{"formula": "iridium", "sg": "P42/mnm", "xc": "r2SCAN meta-GGA", "mean Bader charge (Ir) [e]": 0.00}
{"formula": "Ba3CuPaS6", "sg": "Cc", "xc": "r2SCAN+rVV10", "calculated least direct gap with spin-orbit coupling [eV]": 1.67}